First-principles data

formula & symmetry & functional & average phonon frequency [1/cm] & first-moment Debye temperature [K] & largest phonon band gap [1/cm] & zero-point energy (ZPE) [meV per atom] & gravimetric heat capacity at constant volume (298 K) [J g⁻¹ K⁻¹] \\
\hline
Cu$_2$In$_2$Se$_3$S & C2 & r²SCAN & 149 & 285 & 57 & 27.7 & 0.302 \\